BeCN2 in Pnma was studied in r2SCAN meta-GGA, where its unit-cell volume equals 151.4 Å³ and its number of formula units Z equals 4.
Within DFT (PBEsol), SiRu in R-3m is found to have a unit-cell volume (hexagonal axes, Z = 3) of 77.45 Å³.